DFT results

When Co<sub>3</sub>NiCu<sub>6</sub> (R-3m) is calculated with DFT-r2SCAN, the mass per unit volume is 9.20 g/cm³, the E<sub>hull</sub> (compound itself excluded from the hull) is 19 meV per atom, the crystal binding energy relative to isolated atoms is 4.21 eV/atom and the density of states at the Fermi level is 0.53 per eV per atom.
We ran r2SCAN+rVV10 on C<sub>13</sub>H<sub>17</sub>BCl<sub>2</sub>N<sub>2</sub> (Cc) and found that its d<sub>NN</sub>(C–H) is 1.08 Å, its d<sub>NN</sub>(C–N) is 1.35 Å, its shortest C–C distance is 1.36 Å, its d<sub>NN</sub>(C–B) is 1.60 Å and its d<sub>NN</sub>(B–Cl) is 1.92 Å.
We ran DFT-r2SCAN on La<sub>2</sub>Pd<sub>4</sub>GeSb<sub>3</sub> (P-4m2) and found that its heat of formation is -0.9 eV/atom.
We ran DFT-HSE06 on Ag<sub>5</sub>Au<sub>2</sub> (I4/mmm) (-1% biaxial strain in the (100) plane) and found that its average volume per atom is 17 Å3/atom.
When Au<sub>2</sub>Cu<sub>2</sub>Sn (P4/mbm) is calculated with r2SCAN+SOC, the average DOS within approximately ±0.4 eV of the Fermi level is 0.257 states/eV per atom.
We ran PET-MAD-S 1.6 (machine-learned potential) on BaSrAgP (F-43m) and found that its average volume per atom is 29 Å3/atom.
When electrons in Cu2Al2Te3Se (C2) is calculated with r2SCAN + spin-orbit coupling, the Seebeck coefficient at 900 K and a carrier concentration of 1e+18 cm⁻³ is -518 uV/K, the Seebeck coefficient at 900 K and a carrier concentration of 1e+19 cm⁻³ is -332 uV/K, the Seebeck coefficient at 900 K and a carrier concentration of 1e+20 cm⁻³ is -203 uV/K and the Seebeck coefficient at 900 K and a carrier concentration of 1e+21 cm⁻³ is -112 uV/K.
We ran DFT-r2SCAN on CaInI<sub>3</sub> (Cmcm) and found that its average volume per atom is 40 Å3/atom.
When Ag<sub>2</sub>CdZrSe<sub>2</sub>Te<sub>2</sub> (Fmm2) is calculated with DFT-r2SCAN, the lowest zone-centre optic mode frequency (negative when imaginary) is 27.29 cm-1.
When L12 Ni<sub>3</sub>Sn (-0.5% biaxial strain in the (001) plane) is calculated with DFT-r2SCAN (remark: doubtful: the average over energy may be far from the value at the Fermi level itself, and can even change the other way), the average DOS within approximately ±0.2 eV of the Fermi level is 0.671 states/eV per atom.
When Na2GeBr4 (Pbam) is calculated with r2SCAN+rVV10, the density-of-states mass of conduction electrons is 1.2 m_e, the effective DOS N<sub>c</sub> (T = 300 K) is 3.4e+19 cm^-3, the ΔE to next CB is 0.00 eV, the m<sub>h</sub>* is 1.6 m_e, the valence band DOS mass is 5.1 m_e and the 300 K effective density of valence-band states N<sub>V</sub> is 2.9e+20 cm^-3.
We ran r2SCAN+rVV10 on P-6m2 MoP(10-10) on I4/mmm Ca4As2O(001) (remark: this method failed a lab check: work of separation) and found that its work of separation (WoS) is 1.04 J/m².
We ran DFT (LDA) on W2S3O3 (C2/m) and found that its calculated band gap is 0.0 eV.
When ScGe3 (Cmcm) is calculated with DFT-r2SCAN, the ρ<sub>a</sub>(300 K) is 17 μΩ·cm, the electrical resistivity along the b axis at 300 K is 44 μΩ·cm and the resistivity parallel to c at 300 K is 16 μΩ·cm.
We ran MS0 on the (100) surface of LiAgSO4 (I-4) (12.7 Å film) (remark: doubtful: it includes the strain energy of another functional's geometry) and found that its surface energy per unit area is 0.3 J/m².
When C<sub>13</sub>H<sub>14</sub>CuN<sub>2</sub>O<sub>6</sub> (P-1) is calculated with r2SCAN+rVV10 shifted to the HSE06 gap, the principal refractive index at 589 nm (axis inclined 55° to c) is 1.55, the refractive index for 589 nm light polarised at an angle of 26° to the b-axis is 2.05 and the refractive index n at 42° from [100] (λ = 589 nm) is 2.77.